- ordered Cs₀.₅Rb₀.₅Te in Pmc2₁: PET-OMat-S+D3(BJ) (machine-learned potential) lowest zone-center optical phonon frequency (negative if imaginary) 26.25 cm⁻¹
- AuSbSe in Pca2₁: HSE06 calculated Eg (1L) 1.81 eV
- Fm-3m SrS(100) on Fd-3m Si(100), fit 3: r2SCAN+rVV10 minimum atom–atom distance between film and substrate 2.26 angstrom, dipole potential step across the interface -2.02 eV
- BaAu4In2 in I4/mmm: r2SCAN bulk modulus 74 GPa
- Ca₂NiO₆Te in P2₁/c: r2SCAN+U dν/dP of the highest-wavenumber mode 5.5 cm-1/GPa, Grüneisen parameter of the highest-frequency mode 1.16, minimum mode Grüneisen parameter for frequencies at or above 50 cm-1 0.79, K0 151 GPa
- Mg2CoNi2Zn5 in P4/mbm: r2SCAN density of electronic states at εF 0.31 per eV per atom
- InP(110) covered by InGaP₂(100) [zincblende (110)]: r2SCAN+rVV10 with HSE06 band edges Ev(InGaP₂) - Ev(InP) 0.00125 eV, Ec(InGaP₂) - Ec(InP) 0.400 eV
- La5Ni2Sn in I4/mcm, 119Sn Mössbauer spectrum: r2SCAN Sn IS vs. CaSnO₃ or SnO₂ 1.83 mm/s, QS(Sn) 0.35 mm/s, EFG Vzz (Sn) -4.21 ×10²¹ V/m², tin electric field gradient (EFG) asymmetry parameter 0.00
- Nb₂Pt₆Rh in C2/m: r2SCAN V/N 15.5 Å3/atom
- In28Ga3AlO48 in P-1: r2SCAN G 68 GPa, Young's modulus (Y) 181 GPa
- Ba₂CuO₃ in Immm: HSE06 heat of formation -1.95 eV per atom
- CoFeS₃ in Cmc2₁: r2SCAN PDOS(EF) of cobalt 3d orbitals per eV per atom of Co 0.62, PDOS(EF) of iron 3d orbitals per eV per atom of Fe 0.23, PDOS(EF) of sulfur 3p orbitals per eV per atom of S 0.11
- CdC₄N₂H₄Cl₂ in C2/m, electrons in the conduction band: r2SCAN with spin–orbit coupling absolute Seebeck coefficient S(T = 600 K) at doping level N = 1e+18 cm⁻³ -666 μV/K, absolute Seebeck coefficient S(T = 600 K) at doping level N = 1e+19 cm⁻³ -468 μV/K, absolute Seebeck coefficient S(T = 600 K) at doping level N = 1e+20 cm⁻³ -273 μV/K, absolute Seebeck coefficient S(T = 600 K) at doping level N = 1e+21 cm⁻³ -99 μV/K
- Fe₂GaNi₉ in P4/mmm: r2SCAN with spin–orbit coupling magnetic polarization J (spin only) 1.05 T
- Ba₃H₈Mg in P6₃mc: r2SCAN V/N 15.1 Å3/atom
- BaGe₇N₁₀ in Pc: r2SCAN electron mass 2° off the [101] direction 0.27 mₑ, effective mass of electrons at an angle of 22° to the crystallographic a axis 0.28 mₑ, electron effective mass along b 0.34 mₑ
- ordered MgSiSb₀.₅P₁.₅ in C2, temperature: 300, grain: 20, mass of: Sb, mass: 74.9: Boltzmann equation in r2SCAN, with Sb's mass set to 74.9 wave-like tunneling fraction of the lattice thermal conductivity at 300 K from the Boltzmann transport equation in r2SCAN with the mass of one element altered 0.71 %, four-phonon contribution to the total scattering rate of heat-carrying phonons at 300 K with one element's mass modified (BTE, r2SCAN) 7.1 %, κ-weighted median phonon MFP at 300 K with mass substitution on one element (Boltzmann transport, r2SCAN meta-GGA) 174.2 nm, κL along a at 300 K (BTE, r2SCAN, one element's mass modified) 15.19 W m⁻¹ K⁻¹, κL along b at 300 K (r2SCAN, phonon BTE, modified mass for one element) 14.53 W m⁻¹ K⁻¹, κL along c at 300 K (r2SCAN BTE, mass of one atomic species changed) 16.84 W m⁻¹ K⁻¹
- Al₃MnTa₂ in P6₃/mmc: r2SCAN+rVV10 calculated band gap 0.00 eV
- Br₈Ce₂Pb in C2/m: r2SCAN+rVV10 calculated minimum direct band gap 1.05 eV, calculated E_gap with SO coupling 0.97 eV
- InNb₂Ta in P4/mmm: r2SCAN C_abs/V of a small sphere in water (400–700 nm) 13 μm²/μm³, C_abs/V of a small sphere in water (700–1350 nm) 3.6 μm²/μm³
- amorphous Ge17As7Se76: r2SCAN+rVV10 (remark: a learned potential made the glass) density 4.191 g/cm³, Young's modulus (Y) 11.645 GPa, average coordination number Z 2.414, mean bond length 2.382 angstrom, formation energy per atom -0.095 eV per atom
- CuC3N3H4Br in P-1: r2SCAN+rVV10 heat of formation -0.08 eV per atom
- Ca₂Na₃Se₆Ta in C2/m: r2SCAN+rVV10 effective mass of electrons at an angle of 4° to the crystallographic a axis 0.87 mₑ, electron effective mass along b 0.99 mₑ, electron m* at 4° relative to the a–b plane normal 1.2 mₑ
- BaCa₂Ge₃O₉ in P1̄: r2SCAN EFG Vzz (Ba) -15.1 ×10²¹ V/m², barium electric field gradient (EFG) asymmetry parameter 0.68, magnitude of CQ(Ba) 86.3 MHz, max. NQR freq. (Ba) 46.4 MHz